When Ag4BiP10 (R3m) is calculated with r²SCAN, the number of 3p electrons per phosphorus atom in filled states is 3.5 and the occupied P 3p band centre relative to EF is -4.87 eV.
When Tl2VHCl6 (P21/c) is calculated with r2SCAN+U+rVV10, the EFG Vzz (Tl) is 6.46 ×10²¹ V/m², the η of the EFG at Tl is 0.77, the EFG Vzz (V) is -6.40 ×10²¹ V/m², the η of the EFG at V is 0.14, the magnitude of CQ(V) is 8.05 MHz and the highest nuclear quadrupole resonance frequency of vanadium is 1.72 MHz.
We ran r²SCAN on ZrOS (P213) (at 300 K) and found that its size of cubic forces relative to harmonic forces in per cent for classical thermal motion is 13, its 100 × τ_4ph⁻¹/τ_total⁻¹ for heat-carrying modes is 3 and its percentage of lattice thermal conductivity from wave-like tunnelling is 2.
When Sr₂LaTaO₆ (P2₁/c) is calculated with r2SCAN shifted to the HSE06 gap, the refractive index (589 nm, nearly ⊥ ab plane) is 2.00, the refractive index at 589 nm in a direction 3° from the a axis is 2.01 and the refractive index along the b axis at 589 nm is 2.01.
When Co2CrGe (P63/mmc) (double counting: fixed, bands: pbesol, kelvin: 600) is calculated with PBEsol+DMFT at 600 K with a fixed double counting, the magnetic-ion share of the DMFT DOS at the gap edge where that share is smaller (0 if gapless or if a wide band sets the gap) is 0.00 %.
When SrLaMgIn (P4mm) is calculated with r²SCAN, the reflectance at 450 nm is 55 %, the reflectance at 550 nm is 59 %, the reflectance at 633 nm is 59 % and the reflectance at 650 nm is 60 %.
When Ca₃VO₄ (P2/c) is calculated with PET-OMat-S (machine-learned potential), the lowest optical phonon frequency at Γ (imaginary shown as negative) is 162.2 cm-1.
When Ti₃V₃Au₂ (Pmm2) is calculated with r²SCAN, the calculated band gap with SOC is 0.00 eV.
We ran r²SCAN on Ca₃V₂O₃S₄ (P6₃) and found that its compression modulus is 60 GPa.
We ran r2SCAN+rVV10 with HSE06 band edges on B on Si's site in Tb2SiCl2 (P-3m1) (in the growth that favours it most) and found that its ΔEf(q = 0) with the Fermi energy at the VBM is 1.26 eV and its ΔEf(q = -1) with the Fermi energy at the VBM is 1.29 eV.
We ran HSE03+SOC on NbRuNiAl (I4̄m2) (pressure: 8 GPa) and found that its calculated bandgap energy is 0.00 eV.
We ran r²SCAN on MnFeN₂ (I4̄2d) and found that its CIELAB lightness L* is 71, its CIE 1976 a* coordinate is 0.00, its color parameter b* is 0.00 and its metric chroma C*ab is 0.00.
We ran r²SCAN on YbPdAl2 (Cmcm) and found that its elastic stiffness C44 is 34.0 GPa, its elastic stiffness C55 is 73.9 GPa and its elastic stiffness C66 is 33.5 GPa.
We ran HSE06 on elpasolite Cs₂LiEuCl₆ and found that its calculated smallest direct gap is 2.40 eV.
We ran r2SCAN+U+rVV10 on NaCu2HfCl8 (P-1) and found that its calculated smallest direct gap is 0.39 eV and its calculated band gap with SOC is 0.37 eV.
When Si₂N₃H (Cmc2₁) is calculated with r²SCAN, the E_hull is 0.0 meV/atom, the crystal binding energy relative to isolated atoms is 5.43 eV/atom and the ρ_calc is 2.74 g/cm³.
We ran r²SCAN on YScGa2 (Amm2) and found that its elastic stiffness C44 is 42.4 GPa, its elastic stiffness C55 is 48.5 GPa and its elastic stiffness C66 is 77.6 GPa.
When CuAu-ordered GaAlAs₂ (P4̄m2) is calculated with r2SCANh, the calculated bandgap energy is 1.96 eV.
When YSc₂Ga₂ (P4/mbm) is calculated with r²SCAN, the Y 4d partial density of states at the Fermi level per eV per Y atom is 0.70, the Sc 3d partial density of states at the Fermi level per eV per Sc atom is 0.45, the Ga 4s partial density of states at the Fermi level per eV per Ga atom is 0.014 and the Ga 4p partial density of states at the Fermi level per eV per Ga atom is 0.20.
We ran r2SCAN+U on the (100) surface of BaVAs2O8 (P21/c) (ending in O over O, O and BaAs) and found that its specific surface energy is 0.58 J/m^2.
When FePt₂O₆ (P3̄1m) (for T = 600 K) is calculated with r²SCAN (remark: metallic, and in good metals electrons carry most of the heat; the lattice part leaves out scattering by electrons, so may be too high), the κL along a in a single 100 nm grain is 4.6 W/(m K), the κL along b in a single 100 nm grain is 4.6 W/(m K) and the intragranular κ_lat along the c axis (grain size 100 nm) is 2.6 W/(m K).
When Hf₂NiPd₃Al₂ (P3m1) is calculated with r²SCAN, the reflectance at 450 nm is 45 %, the reflectance at 550 nm is 39 %, the reflectance at 633 nm is 35 % and the reflectance at 650 nm is 37 %.
We ran r2SCAN with the coupling to phonons on VMo₅B₄ (P4/m) and found that its γ (r2SCAN, with SOC correction if any) is 16.18 mJ/(mol K²).
We ran r²SCAN on La₂MgSb₂ (I4/mmm) and found that its calculated bandgap energy is 0.00 eV.
We ran HSE06 on the carbon–carbon complex (CSi–CSi) in beta-Si₃N₄ (P6₃/m) and found that its μ_spin(q = +1) is 1 Bohr magnetons, its μ_spin(q = 0) is 0 Bohr magnetons and its μ_spin(q = -2) is 0 Bohr magnetons.
When a neutral Mg vacancy (8-fold site) in Sr2Mg6Zn3 (P31m) (33-atom cell, from the pure elements) is calculated with HSE06 (remark: doubtful: it includes the strain energy of another functional's geometry), the formation enthalpy is 0.62 eV.
When TiFeN (P4/nmm) is calculated with SCAN, the magnetic moment per atom is 0.86 μB/atom.
We ran r²SCAN on CaLa₄Au₅ (P4/mmm) and found that its elastic stiffness C11 is 92.8 GPa, its elastic stiffness C12 is 49.4 GPa, its elastic stiffness C13 is 50.4 GPa, its elastic stiffness C33 is 97.4 GPa, its elastic stiffness C44 is 20.0 GPa and its elastic stiffness C66 is 23.2 GPa.
We ran r2SCAN + SOC on holes in RbCu3S2 (C2/m) (remark: The undoped crystal's own electrons and holes change the coefficient by 10 μV/K or more up to 10¹⁹ per cm³ at 900 K, and the second set's often at heavier doping and lower temperature too. Those values hang on the gap, and on giving electrons and holes the same relaxation time. r2SCAN usually makes a gap too narrow. HSE06 gives these bands a gap of 1.54 eV) and found that its maximum PF/τ at 300 K is 17 ×10¹⁰ W/(m K² s), its maximum PF/τ at 600 K is 28 ×10¹⁰ W/(m K² s) and its maximum PF/τ at 900 K is 39 ×10¹⁰ W/(m K² s).
When Pd₃In₇ (Im3̄m) (for T = 300 K) is calculated with r²SCAN (remark: metallic, and in good metals electrons carry most of the heat; the lattice part leaves out scattering by electrons, so may be too high), the κe (Wiedemann–Franz, 300 K) is 58 W/(m K), the lattice heat conductivity is 1.9 W/(m K), the isotopically pure lattice thermal conductivity is 1.9 W/(m K), the polycrystalline lattice thermal conductivity (100 nm grain size) is 1.2 W/(m K), the thermal diffusivity α (lattice only) is 1.0 mm²/s, the constant-volume heat capacity is 1.88 MJ/(m³ K) and the specific-heat-weighted anharmonic phonon linewidth in percent of frequency is 3.6.
When L10 FeNi (P4/mmm) (at 300 K) is calculated with r²SCAN, the median mean free path of heat carriers is 21 nm, the median group velocity vg of the heat carriers is 2.8 km s⁻¹ and the κ-weighted median phonon relaxation time is 6.8 ps.
When a silver antisite on the gallium site (AgGa) in AgGaSiS₄ (I4̄) is calculated with r2SCAN with HSE06 band edges, the unpaired-spin count for q = -1 is 1 and the unpaired-spin count for q = -2 is 0.00.